Calculated properties

compound; symmetry; case; method; result
Tl2PtSiS4; I4/mcm, no. 140; temperature: 300; self-consistent phonons (a learned potential corrected by r2SCAN+rVV10, on DFT's structure as the potential relaxed it when warm); "static ω_min in the supercell (SCPH, r2SCAN-corrected ML potential, T = 300 K) 14 cm-1; static-limit frequency of the lowest-lying mode that doubles the unit cell, from SCPH at room temperature with a machine-learned potential corrected to the r2SCAN level 15 cm-1; static frequency of the lowest Γ-point optical phonon at room temperature from SCPH with an r2SCAN-corrected potential 14 cm-1; static ω of the lowest optical phonon at Γ (if polar, T = 300 K, SCPH, r²SCAN-corrected ML potential) 14 cm-1; σ^A (300 K, SCPH, r²SCAN+rVV10-corrected ML potential) 0.23; F_vib(300 K, SCPH, r2SCAN-corrected MLIP) -29.6 meV atom⁻¹"
calcium lanthanum silver fluoride CaLaAgF6; P3, no. 143; temperature: 300; self-consistent phonons (a learned potential corrected by r2SCAN, on DFT's structure as the potential relaxed it when warm); "static ω_min in the supercell (SCPH, r2SCAN-corrected ML potential, T = 300 K) 2 cm-1; static-limit frequency of the lowest-lying mode that doubles the unit cell, from SCPH at room temperature with a machine-learned potential corrected to the r2SCAN level 6 cm-1; static frequency of the lowest Γ-point optical phonon at room temperature from SCPH with an r2SCAN-corrected potential 2 cm-1; static ω of the lowest optical phonon at Γ (if polar, T = 300 K, SCPH, r²SCAN-corrected ML potential) 2 cm-1; degree of anharmonicity at room temperature with zero-point vibrations included (SCPH, ML potential corrected to r2SCAN) 0.32; SCPH volume V at room temperature with an interatomic potential corrected to the r2SCAN level 14.01 Å³ per atom"